Computed values

According to vdW-DF, La2LuSnN in No. 123 has a volume of the unit cell of 131.4 Å³, a number of formula units Z of 1 and a volume per atom of 26.28 Å³. According to DFT (PBEsol), Ta3CN in No. 160 has a volume of the unit cell (hexagonal axes, 15 atoms) of 184.9 Å³. According to HSE06 hybrid DFT, K2AgOI in No. 123 has a volume of the unit cell of 135.3 Å³ and a number of formula units Z of 1. According to PET-OMat-S (machine-learned potential), AgCu5P in No. 123 has a volume of the unit cell of 94.74 Å³ and a number of formula units Z of 1. According to r2SCAN meta-GGA, Ti4GaN2 in No. 194 has a volume of the unit cell of 177.8 Å³ and a number of atoms in the cell of 14. At the mBEEF level, NaLi2AcSb2 in No. 164 shows a volume of the unit cell (Z = 1) of 151.7 Å³. According to r2SCAN+rVV10, Te2Se in R3m has a volume of the unit cell (hexagonal axes, Z = 3) of 278.6 Å³ and a volume per atom of 30.95 Å³. At the B3PW91 level, Rb2ZrClBr5 in No. 107 shows a volume of the unit cell of 660.2 Å³ and a number of atoms in the cell of 18. At the r2SCAN+rVV10 level, InHf2Te4 in No. 160 shows a volume of the unit cell (hexagonal axes) of 630.4 Å³ and a number of formula units Z of 3. According to DFT (PBEsol), Pt2PdCoSi4 in No. 6 has a volume of the unit cell (8 atoms) of 111.1 Å³. According to r2SCAN meta-GGA, PbZnSeTe in No. 160 has a volume of the unit cell (hexagonal axes, Z = 3) of 352.3 Å³. At the r2SCAN meta-GGA level, In3ScN4 in R3m shows a volume of the unit cell (hexagonal axes) of 367.1 Å³ and a number of formula units Z of 3. According to r2SCAN meta-GGA, Ba3Ge4Se in No. 62 has a volume of the unit cell of 1034 Å³ and a number of formula units Z of 4. At the r2SCAN meta-GGA level, Li2SrRuSi in No. 129 shows a volume of the unit cell of 226.3 Å³ and a number of atoms in the cell of 10. At the DFT (PBEsol) level, PbThTe in I4/mmm shows a volume of the unit cell of 354.7 Å³ and a number of atoms in the cell of 12. At the r2SCAN meta-GGA level, In3Ga2Al3N8 in No. 156 shows a volume of the unit cell of 201.0 Å³ and a number of formula units Z of 1.